Calculated properties

Compound & Space group & Functional & Result \\
\hline
In$_2$Eu$_4$N & I4$_1$/amd & r2SCAN meta-GGA & volume of the unit cell 749.6 Å³; number of formula units Z 4 \\
Al$_3$AgTi$_2$ & Cmmm & r2SCAN meta-GGA & unit-cell volume 192.5 Å³; number of formula units Z 2 \\
hexagonal La$_2$O$_3$ & P$\bar{3}$m1 & rVV10 & unit cell volume 84.25 Å³; number of formula units Z 1; volume per atom 16.85 Å³ \\
PdCuP & F$\bar{4}$3m & HSE12s & conventional cell volume 175.0 Å³; number of formula units Z 4 \\
Zr2As & P-62m & optB88-vdW & unit-cell volume (9 atoms) 180.2 Å³ \\
Be$_2$Rb$_2$Si$_2$O$_7$ & Pnn2 & r2SCAN meta-GGA & unit cell volume 381.2 Å³; number of formula units Z 2; volume per atom 14.66 Å³ \\
Mn$_2$ZnCaO$_4$ & Cmmm & PBE+U & unit cell volume (16 atoms) 187.0 Å³ \\
CsAgBr2 & R-3m & r2SCAN+rVV10+SOC & conventional cell volume (hexagonal axes, Z = 3) 391.3 Å³ \\
MgGeN$_2$ & I$\bar{4}$2d & GGA-PBEsol & cell volume V 188.3 Å³; number of atoms in the cell 16 \\
MnK$_2$F$_6$ & P$\bar{3}$m1 & r2SCAN+U & cell volume 125.0 Å³; number of formula units Z 1 \\
AlGeTe & R$\bar{3}$m & r2SCAN+D4 & unit cell volume (hexagonal axes) 509.2 Å³; number of atoms in the cell 18 \\
ZnRh$_2$Mo & P4/mmm & PET-OMat-S (machine-learned potential) & volume of the unit cell (4 atoms) 57.21 Å³; volume per atom 14.30 Å³ \\
AlZn$_2$LaGe & Imm2 & DFT-LDA & volume of the unit cell (Z = 2) 185.5 Å³ \\
CuHfSc & I4mm & r2SCAN meta-GGA & unit cell volume (6 atoms) 113.7 Å³ \\
TiGeO$_4$ & Cmmm & r2SCAN meta-GGA & volume of the conventional unit cell (Z = 2) 119.1 Å³ \\
face-centered cubic Nb & - & GGA-PBEsol & cell volume 72.53 Å³; number of atoms in the cell 4 \\
Ba$_2$CN$_2$Cl$_2$ & C2/m & SevenNet-0+D3(BJ) (machine-learned potential) & volume of the unit cell 345.9 Å³; number of formula units Z 2 \\
CuZr$_4$Mg & P4/mmm & HSE06 hybrid DFT & unit-cell volume 129.7 Å³; number of atoms in the cell 6; volume per atom 21.61 Å³ \\
CaAg5In & I-4m2 & DFT-LDA & volume of the unit cell 263.1 Å³; number of formula units Z 2 \\
CaSb$_2$ & P2$_1$/m & PET-OMat-S (machine-learned potential) & unit cell volume (Z = 2) 174.4 Å³ \\
CrAu & P4/mmm & GGA-PBE & volume of the conventional unit cell (Z = 1) 32.22 Å³ \\
Rb2MgHf2O6 & R-3 & r2SCAN meta-GGA & cell volume (hexagonal axes, Z = 3) 518.4 Å³ \\
AlMn$_2$Mo & Fm$\bar{3}$m & vdW-DF2 & conventional cell volume 214.3 Å³; number of formula units Z 4; volume per atom 13.40 Å³ \\
ZnCdMg$_2$S$_4$ & I$\bar{4}$2m & r2SCAN+rVV10 & volume of the unit cell 355.8 Å³; number of formula units Z 2; volume per atom 22.24 Å³ \\